Computed values

- CsCaCuH<sub>4</sub> (space group P2<sub>1</sub>/m, no. 11): DFT-r2SCAN gap slope with pressure 24.1 meV/GPa, calculated gap slope with log volume -0.57 eV, calculated least direct gap slope with log volume -0.60 eV, hydrostatic bulk modulus 23.8 GPa